{"formula": "HfO2–Be3Ir interface", "xc": "r2SCAN with HSE06 band edges", "remark": "a learned potential made the glass; doubtful", "barrier height ΦBp [eV]": 4.25}
{"formula": "Al2O3–crystalline MoAlN2 interface, with 7 O/nm² at the interface", "xc": "r2SCAN with HSE06 band edges", "remark": "a learned potential made the glass; doubtful", "barrier height ΦBp [eV]": 2.947}
{"formula": "4H-SiC covered by Ga0.9Ta0.1O1.6", "xc": "r2SCAN with hybrid band edges", "remark": "a learned potential made the glass", "valence-edge offset (barrier for holes) [eV]": 2.641}
{"formula": "single-layer BiOCl contacted by ZrC(100)", "xc": "r2SCAN+rVV10 with HSE06 band edges", "remark": "this method failed a lab check: a barrier's change between two contacts, against spectra", "barrier height ΦBp [eV]": 3.85}
{"formula": "HfO2–Y3Be interface", "xc": "r2SCAN with HSE06 band edges", "remark": "a learned potential made the glass; doubtful", "barrier height ΦBp [eV]": 4.595}
{"formula": "HfSiO4–crystalline TaTiN2 interface, with 4.5 O/nm² at the interface", "xc": "r2SCAN with HSE06 band edges", "remark": "a learned potential made the glass; doubtful", "barrier height ΦBp [eV]": 3.665}
{"formula": "Al2O3–largely disordered AlHf interface, with 7 O/nm² at the interface", "xc": "r2SCAN with HSE06 band edges", "remark": "a learned potential made the glass; doubtful", "barrier height ΦBp [eV]": 4.938}
{"formula": "GaN covered by Al0.5Y0.5O1.29N0.14", "xc": "r2SCAN with hybrid band edges", "remark": "a learned potential made the glass", "valence-edge offset (barrier for holes) [eV]": 0.594}
{"formula": "HfO2–largely disordered BeW interface", "xc": "r2SCAN with HSE06 band edges", "remark": "a learned potential made the glass; doubtful", "barrier height ΦBp [eV]": 4.094}
{"formula": "PbTi on amorphous ZrO2", "xc": "r2SCAN with HSE06 band edges", "remark": "a learned potential made the glass; doubtful", "barrier height ΦBp [eV]": 4.02}
{"formula": "GaN(0001) covered by Ta2O5", "xc": "r2SCAN with hybrid band edges", "remark": "a learned potential made the glass; this method failed its lab check", "valence-edge offset (barrier for holes) [eV]": 0.87, "internal photoemission threshold [eV]": 4.47}
{"formula": "amorphous Nb2O5 on 4H-SiC", "xc": "r2SCAN with hybrid band edges", "remark": "a learned potential made the glass", "valence-edge offset (barrier for holes) [eV]": 2.312}